Calculated properties

Q: What does DFT-PBEsol give for the Ni-Co compound NiCo (Pm-3m, No. 221)?
A: The total magnetic moment per formula unit is 2.36 μ_B.

Task: estimate the r2SCAN+rVV10 result for Ruddlesden-Popper Fe2O6Sr3 (remark: not the ground state).
Answer: magnetic moment per formula unit 9.39 μB

Q: What does revPBE give for the strontium zirconium ruthenium oxide Sr2ZrRuO6 (I4/m, No. 87) (remark: another spin order may be lower)?
A: The total spin moment per formula unit is 2.00 μB.

Task: estimate the DFT-r2SCAN result for the strontium osmium rhodium boride SrOs3RhB4 (I-4, No. 82).
Answer: magnetic moment per formula unit 0.00 μB

Q: What does r2SCAN+D4 give for GaSeSi (P-3m1, No. 164)?
A: The total spin moment per formula unit is 0.00 μB.

Q: What does DFT-HSE06 give for Cl12ReTe2 (P-1, No. 2) (remark: other calculations of this phase find no net moment)?
A: The total spin moment is 3.0 μB per formula unit.

Q: What does mBEEF give for Co5Al4 (I4/mmm) (remark: doubtful)?
A: The total magnetic moment is 4.50 μB per formula unit.

Q: What does DFT-PBEsol give for B2 AlGd (remark: other calculations of this phase find no net moment)?
A: The total magnetic moment per formula unit is 7.04 μ_B.

Task: estimate the DFT-r2SCAN result for CoRh3P2 (P-4m2).
Answer: net moment 0.00 μB/formula unit

Q: What does DFT-r2SCAN give for the scandium titanium nitride ScTi5N6 (C2/m, No. 12)?
A: The total spin moment is 0.00 μB/formula unit.

Task: estimate the LAK result for B1 iron(II) oxide (remark: other calculations of this phase find no net moment).
Answer: total spin moment 4.0 μB per formula unit

Q: What does DFT-PBEsol give for the Sr-Mg-Cd compound SrMg2Cd2 (I4/mmm, No. 139)?
A: The total spin moment is 0.00 μB per formula unit.

Task: estimate the r2SCAN+rVV10 result for Ba2OS (R-3m, No. 166).
Answer: net magnetic moment 0.00 μB per formula unit

Task: estimate the DFT-r2SCAN result for Ta2CoNiH3 (Cm).
Answer: net magnetic moment 0.00 μB/formula unit

Task: estimate the DFT-PBEsol result for the Fe-Pt-Ni compound FePt4Ni4 (I4/mmm, No. 139).
Answer: total spin moment 7.00 μB per formula unit

Task: estimate the DFT-HSE06 result for UPd2Al3 (P6/mmm) (remark: not the ground state).
Answer: net moment 2.68 μB/formula unit